First-principles data

Calculations on Mg4Ir7P6 in Im-3m with r²SCAN yield an unscreened plasma energy of the conduction electrons of 2.66 eV, a lowest plasmon excitation energy of 22.54 eV, an opaque-surface solar absorptance α_sol of 54 %, a T_lum (film thickness 10 nm) of 20 % and an avg. Im ε_inter for λ from 800 to 2500 nm of 14.